{"formula": "Y2In", "sg": "P6_3/mmc, #194", "xc": "r2SCAN+rVV10", "E_f [eV per atom]": -0.5}
{"formula": "schafarzikite-type ZnSb2O4", "xc": "r²SCAN", "specific heat c at T = 300 K [kJ/(kg K)]": 0.381}
{"formula": "RuI2Br", "sg": "Amm2, #38", "xc": "r2SCAN+rVV10", "reflectance at 450 nm [%]": 31, "reflectance at 550 nm [%]": 33, "reflectance at 633 nm [%]": 29, "reflectance at 650 nm [%]": 30}
{"formula": "Mg2PdIn5", "sg": "Cmcm, #63", "xc": "r²SCAN", "first-neighbor distance r(Mg–Pd) [angstrom]": 2.75, "first-neighbor distance r(Pd–In) [angstrom]": 2.79, "NN In–In separation [angstrom]": 3.08}
{"formula": "NbCoP2", "sg": "Pnma, #62", "xc": "r²SCAN", "EFG Vzz (Nb) [×10²¹ V/m²]": -2.62, "η of the EFG at Nb": 0.84, "magnitude of the Nb quadrupole coupling constant [MHz]": 20.3, "highest nuclear quadrupole resonance frequency of niobium [MHz]": 3.18, "EFG Vzz (Co) [×10²¹ V/m²]": -1.42, "η of the EFG at Co": 0.16}
{"formula": "sulvanite Cu3NbSe4", "sg": "P-43m", "xc": "r²SCAN", "mean Cu Bader volume [Å3]": 15.0, "mean Nb Bader volume [Å3]": 14.0, "mean Se Bader volume [Å3]": 30.6}
{"formula": "Ag2Al5", "sg": "R-3m, #166", "xc": "r²SCAN", "DOS at EF [per eV per atom]": 0.35}
{"formula": "AsOCl", "sg": "P21/c", "xc": "r2SCAN+rVV10", "E_hull [meV atom⁻¹]": 5, "cohesion energy [eV per atom]": 3.53, "volumetric mass density [g/cm³]": 3.23}
{"formula": "DyCo2Ge2", "sg": "I4/mmm, #139", "xc": "r²SCAN", "5d-projected electron count per Dy site in the occupied bands": 2.2, "occupied Dy 5d band center relative to the Fermi level [eV]": -2.88, "3d-projected electron count per Co site in the occupied bands": 7.9, "occupied Co 3d band center relative to the Fermi level [eV]": -1.92, "4s-projected electron count per Ge site in the occupied bands": 1.4, "occupied Ge 4s band center relative to the Fermi level [eV]": -9.45}
{"formula": "YCo2B2", "sg": "I4/mmm, #139", "xc": "r²SCAN", "interband imaginary permittivity ε″ at 0.5 eV": 19, "interband imaginary permittivity ε″ at 0.75 eV": 20, "interband imaginary permittivity ε″ at 1 eV": 30, "interband imaginary permittivity ε″ at 1.25 eV": 24, "interband imaginary permittivity ε″ at 1.5 eV": 17, "interband imaginary permittivity ε″ at 2 eV": 16}
{"formula": "cubic BaCl2", "sg": "Fm-3m", "xc": "HSE06+BSE", "binding energy of the first direct exciton [eV]": 0.963, "refractive index n at 589 nm with electron-hole interaction": 1.888, "experimental value": "BaCl2 (α, Pnma): refractive index = 1.736"}
{"formula": "CsSrVO4", "sg": "P2_1/m, #11", "xc": "r2SCAN shifted to the HSE06 gap", "refractive index n (λ → ∞)": 1.76, "ε∞": 3.09, "refractive index at 589 nm": 1.79, "birefringence in the long-wavelength limit": 0.057, "birefringence at 589 nm": 0.062, "Abbe no.": 36}
{"formula": "CsClO4", "sg": "Pnma, #62", "xc": "r²SCAN", "highest polar LO phonon frequency [cm-1]": 1184}
{"formula": "Ba2LaInTe4", "sg": "P2/m", "xc": "r2SCAN+rVV10", "C46 [GPa]": 12.4}
{"formula": "PtAg5", "sg": "Cm", "xc": "r²SCAN", "DOS at EF [per eV per atom]": 0.31}
{"formula": "CaB4S7", "sg": "Pmn2_1, #31", "case": "Fe_{Ca}, optimal growth conditions for forming the defect", "xc": "r2SCAN with HSE06 band edges", "formation energy at the VBM for charge state +1 [eV]": 0.61, "formation energy at the VBM for charge state 0 [eV]": 1.12, "formation energy at the VBM for charge state -1 [eV]": 3.59, "formation energy at the VBM for charge state -2 [eV]": 7.38}
{"formula": "La2FeTe", "sg": "R-3m, #166", "case": "with the lattice vectors of La2GaTe", "xc": "SevenNet-l3i5 (machine-learned potential)", "remark": "doubtful: it relaxed to a cell whose proportions differ from the given one's by over 8%", "second-order elastic constant C44 [GPa]": 10.72, "Hill-averaged Poisson ratio": 0.322, "longitudinal wave speed cL in a polycrystal [km s⁻¹]": 2.326, "transverse sound velocity vt of the polycrystalline aggregate [km s⁻¹]": 1.193, "θD from elastic constants [K]": 123.4}
{"formula": "tetragonal HfSiS (001)/tetragonal CdZnTe2 (100) [zincblende (110)]", "xc": "r2SCAN+rVV10 with HSE06 band edges", "remark": "this method failed a lab check: a barrier's change between two metals on one substrate", "electron barrier height [eV]": 0.83, "hole barrier height [eV]": 0.70}
{"formula": "Ni2ZrO4", "sg": "Fd-3m, #227", "xc": "r2SCAN+U", "net magnetic moment μ [μ_B/atom]": 0.6}
{"formula": "Na2Ga2S2TeSe", "sg": "Pm, #6", "xc": "PET-MAD-S 1.6 (machine-learned potential)", "remark": "without LO-TO splitting", "highest phonon wavenumber at q = 0 (without LO–TO splitting) [cm-1]": 460}
{"formula": "C12H8N4S4Zn", "sg": "C2/c, #15", "xc": "r²SCAN", "r2SCAN band gap before spin-orbit correction [eV]": 2.97}
{"formula": "Cu3Mn(SeO3)4", "sg": "P-1", "xc": "r2SCAN+SOC", "μ₀M_spin [T]": 0.10}
{"formula": "Fe4(C2O4)(PO4)2·2H2O", "sg": "P2_1/c, #14", "xc": "HSE", "size of the largest magnetic moment inside any iron atomic sphere [Bohr magnetons]": 3.42}
{"formula": "MgRuIrSn", "sg": "F-43m, #216", "xc": "M06-SX", "mean atomic volume [Å³/atom]": 15}